Calculations on BeMnSeS (Pmm2, no. 25) with SevenNet-l3i5 (machine-learned potential) (remark: not the ground state) yield a cell volume (Z = 1) of 80.06 Å³ and a volume per atom of 20.01 Å³.
Calculations on Hg5SbTe4 (I-4m2) with r²SCAN+rVV10 yield a cell volume V of 687.6 Å³, a number of formula units Z of 2 and a volume per atom of 34.38 Å³.